formula & symmetry & method & remark & result \\
\hline
Ta6AgAu3 & Amm2 & EAM (force field) & doubtful: it relaxed to a cell whose proportions differ from the given one's by over 8% & volume of the unit cell (20 atoms) 364.5 Å³; volume per atom 18.22 Å³ \\
Co$_{3}$Te$_{8}$ & R$\bar{3}$ & r²SCAN & - & volume of the unit cell (hexagonal axes, 33 atoms) 775.5 Å³; volume per atom 23.50 Å³ \\
SrAlGe & P-6m2 & r2SCAN+rVV10 & - & volume of the unit cell 75.48 Å³; number of atoms in the cell 3 \\
B$_{3}$AsO$_{6}$ & P31m & r2SCAN+rVV10 & - & volume of the unit cell 101.6 Å³; number of formula units Z 1 \\
MnVO$_{2}$F$_{2}$ & Ama2 & PBE+U & - & volume of the unit cell (Z = 8) 582.7 Å³; volume per atom 12.14 Å³ \\
CsCl-type IrGa & - & LDA & - & volume of the unit cell 26.94 Å³; number of formula units Z 1; volume per atom 13.47 Å³ \\
Li$_{2}$AgAsS$_{4}$ & I$\bar{4}$2m & PBEsol+D3(BJ) & - & volume of the unit cell (Z = 2) 313.5 Å³ \\
Ni$_{3}$Au$_{2}$CuSn$_{6}$ & P$\bar{3}$m1 & revPBE & - & volume of the unit cell (12 atoms) 238.9 Å³ \\
RbAlO2 & Fd-3m & PET-OMAD-S (machine-learned potential) & - & volume of the unit cell (32 atoms) 521.9 Å³ \\
ThSnBr6 & P-1 & r2SCAN+rVV10 & - & volume of the unit cell 495.7 Å³; number of formula units Z 2 \\
NiAuCu$_{2}$ & R3m & EAM (force field) & - & volume of the unit cell (hexagonal axes, Z = 3) 159.5 Å³ \\
Cs$_{3}$RbTl$_{2}$In$_{2}$Te$_{4}$ & Pm & PBEsol & - & volume of the unit cell 510.7 Å³; number of atoms in the cell 12; volume per atom 42.56 Å³ \\
Be$_{3}$HgO$_{4}$ & I$\bar{4}$2m & PBEsol+U & - & volume of the unit cell 143.8 Å³; number of atoms in the cell 16 \\
Ag$_{2}$PbSnCl$_{6}$ & R3 & r²SCAN & - & volume of the unit cell (hexagonal axes, 30 atoms) 840.0 Å³; volume per atom 28.00 Å³ \\
La2OS2 & P4/nmm & rVV10 & - & volume of the unit cell (10 atoms) 245.8 Å³; volume per atom 24.58 Å³ \\
In$_{3}$Ga$_{12}$Sn & P4/mmm & r²SCAN & - & volume of the unit cell (16 atoms) 327.5 Å³ \\
LuGaO$_{3}$ & P6$_{3}$/mmc & PET-OMAD-S (machine-learned potential) & - & volume of the unit cell 119.2 Å³; number of atoms in the cell 10 \\
LaSc2Ga4 & Immm & PBEsol & - & volume of the unit cell (Z = 2) 295.2 Å³; volume per atom 21.08 Å³ \\
AlHf6N4 & P63/mmc & r²SCAN & - & volume of the unit cell 309.8 Å³; number of formula units Z 2 \\
MnP-type PtGe & - & PBEsol & - & volume of the unit cell 131.1 Å³; number of formula units Z 4 \\
ZrAgGa & P63/mmc & PBEsol & - & volume of the unit cell (Z = 2) 106.6 Å³; volume per atom 17.76 Å³ \\
LiLa2Cr3O6(CO3)2 & P-1 & r²SCAN & - & volume of the unit cell 225.8 Å³; number of formula units Z 1 \\
HfZr$_{4}$NbN$_{6}$ & Cm & PET-MAD-S 1.6 (machine-learned potential) & - & volume of the unit cell 284.7 Å³; number of formula units Z 2 \\
Ni2CoAgIn2 & Amm2 & MACE-MPA-0 (machine-learned potential) & - & volume of the unit cell 213.1 Å³; number of formula units Z 2 \\
SnSi4C & Imm2 & HSE06 & - & volume of the unit cell 221.0 Å³; number of formula units Z 2 \\
In$_{2}$Ga$_{3}$AlSb$_{6}$ & P3m1 & PBEsol & - & volume of the unit cell (Z = 1) 368.0 Å³ \\
Cs$_{4}$IF$_{3}$ & Pm$\bar{3}$m & PBEsol & - & volume of the unit cell (8 atoms) 305.1 Å³ \\
NaCd$_{2}$InS$_{4}$ & I$\bar{4}$2m & HSE06 & - & volume of the unit cell 417.9 Å³; number of formula units Z 2 \\
CuHg$_{2}$AlSe$_{4}$ & I$\bar{4}$2m & HSE06 & - & volume of the unit cell 407.5 Å³; number of atoms in the cell 16; volume per atom 25.47 Å³ \\
Y$_{4}$Ta$_{2}$O$_{11}$ & P$\bar{1}$ & SevenNet-0 (machine-learned potential) & - & volume of the unit cell 440.1 Å³; number of atoms in the cell 34 \\
VRh$_{4}$Pt$_{3}$ & I4/mmm & r²SCAN & - & volume of the unit cell 226.4 Å³; number of formula units Z 2 \\
SrCu$_{2}$SiSe$_{2}$Te$_{2}$ & C2 & vdW-DF3-opt2 & - & volume of the unit cell 402.8 Å³; number of atoms in the cell 16; volume per atom 25.18 Å³ \\